Computed values

Rh8VW3 (space group No. 12) was studied in PBEsol (remark: doubtful: it relaxed to a cell whose proportions differ from the given one's by over 8%), where its unit-cell volume equals 336.3 Å³ and its number of atoms in the cell equals 24.

Within r2SCAN+rVV10, Hg2TcO2F4 (space group C2/m) is found to have a unit-cell volume (18 atoms) of 269.8 Å³ and a volume per atom of 14.99 Å³.

CdPb2SnTe4 (space group No. 10) was studied in LDA, where its unit-cell volume (Z = 1) equals 244.8 Å³.

InPt3 (space group No. 65) was studied in PBEsol, where its unit-cell volume (Z = 2) equals 128.3 Å³.

Within r2SCAN, SbTe2 (space group C2/m) is found to have a unit-cell volume of 419.0 Å³ and a number of atoms in the cell of 12.

Sr4Ca8Mg (space group C2/m) was studied in r2SCAN, where its unit-cell volume (Z = 2) equals 1179 Å³ and its volume per atom equals 45.34 Å³.

Be3GeN5P (space group No. 81) was studied in r2SCAN, where its unit-cell volume (40 atoms) equals 332.8 Å³ and its volume per atom equals 8.320 Å³.

Within r2SCAN+D4, BiTe3Y (space group No. 160) is found to have a unit-cell volume (hexagonal axes, Z = 3) of 523.0 Å³.

N2Ta3 (space group No. 194) was studied in r2SCAN+rVV10, where its unit-cell volume equals 122.5 Å³, its number of formula units Z equals 2 and its volume per atom equals 12.25 Å³.

Within r2SCAN+D3(BJ), CH4N2Se (space group No. 26) is found to have a unit-cell volume (Z = 4) of 372.7 Å³.

Within PBE, LiScTa (space group P63/mmc) is found to have a unit-cell volume of 112.0 Å³, a number of atoms in the cell of 6 and a volume per atom of 18.67 Å³.

Within PBEsol, Ta2MoCo9 (space group R-3m) is found to have a unit-cell volume (hexagonal axes, Z = 3) of 409.0 Å³.

Within mBEEF, AuO2Rb5Te (space group No. 123) is found to have a unit-cell volume of 314.2 Å³, a number of formula units Z of 1 and a volume per atom of 34.91 Å³.

InSc2Se (space group No. 160) was studied in r2SCAN, where its unit-cell volume (hexagonal axes) equals 270.7 Å³ and its number of atoms in the cell equals 12.

Within r2SCAN+rVV10, BaGa2Se4 (space group No. 66) is found to have a unit-cell volume (Z = 4) of 801.9 Å³ and a volume per atom of 28.64 Å³.

Within PBE, GaPSe4 (space group No. 82) is found to have a unit-cell volume (Z = 2) of 334.8 Å³.

Within HSE06+D3(BJ), GaInTe3 (space group No. 36) is found to have a unit-cell volume (20 atoms) of 605.3 Å³ and a volume per atom of 30.27 Å³.

AlCo2La (space group No. 166) was studied in r2SCAN, where its unit-cell volume (hexagonal axes) equals 237.8 Å³ and its number of formula units Z equals 3.

Within r2SCAN+rVV10, SnMoSe3Te (space group Pm) is found to have a unit-cell volume of 149.6 Å³ and a number of atoms in the cell of 6.

Within HISS, HfSbZn (space group No. 129) is found to have a unit-cell volume (6 atoms) of 126.2 Å³.

Rb3KMg2Pb2 (space group Pm) was studied in PBEsol, where its unit-cell volume equals 333.2 Å³ and its number of atoms in the cell equals 8.

TaTiW2 (space group P4/mmm) was studied in r2SCAN, where its unit-cell volume equals 65.71 Å³ and its number of atoms in the cell equals 4.

lithium thioantimonate (space group No. 31) was studied in r2SCAN, where its unit-cell volume equals 351.5 Å³ and its number of atoms in the cell equals 16.

Within PBE+D3(BJ), hafnium(IV) iodide (space group No. 13) is found to have a unit-cell volume (Z = 2) of 396.3 Å³ and a volume per atom of 39.63 Å³.

zinc metastannate (space group No. 62) was studied in r2SCAN, where its unit-cell volume equals 221.1 Å³ and its number of formula units Z equals 4.

Within r2SCAN+rVV10, ClISn (space group No. 62) is found to have a unit-cell volume of 379.0 Å³ and a number of atoms in the cell of 12.

CuInSb (space group No. 129) was studied in r2SCAN, where its unit-cell volume (6 atoms) equals 133.0 Å³.

GeTe3 (space group No. 25) was studied in r2SCAN+rVV10, where its unit-cell volume (Z = 1) equals 120.2 Å³.

Within PET-MAD-S 1.6+D3(BJ) (machine-learned potential), InGaMgO4 (space group R3m) is found to have a unit-cell volume (hexagonal axes) of 241.4 Å³ and a number of atoms in the cell of 21.

Ba2BrF4Na (space group No. 123) was studied in PBE, where its unit-cell volume (8 atoms) equals 187.2 Å³.

Within optB88-vdW, TaNb2W3 (space group P4/mmm) is found to have a unit-cell volume (Z = 1) of 102.0 Å³.

Within r2SCAN+rVV10, RbScSe2 (space group P63/mmc) is found to have a unit-cell volume (Z = 2) of 216.6 Å³.